DFT results

Task: estimate the r2SCAN+rVV10 result for BiBr3 (C2/m, #12).
Answer: in-plane electron effective mass 0.52 mₑ, electron effective mass mn* (density of states) 0.91 mₑ, effective density of states in the conduction band at room temperature 2.2e+19 per cm³, energy offset of the second conduction band from the first 0.59 eV, hole mass 2.0 mₑ and hole mass mh along the layers 2.4 mₑ

Q: What does DFT-r2SCAN give for a dilute P solute in PtNiSi2 (P21/m, #11) (remark: it replaces Si; with a chemical potential of -0.37 eV for the replaced atom)?
A: The E_sol relative to the pure solute element is 0.09 eV.